Crystal; Space group; Theory; Result
Bi2Sn3; Pn-3m; MACE-MPA-0 (machine-learned potential); unit cell volume (10 atoms) 395.8 Å³
cubic calcium tin oxide; -; rigid-ion Morse (force field); "conventional cell volume 64.70 Å³; number of atoms in the cell 5"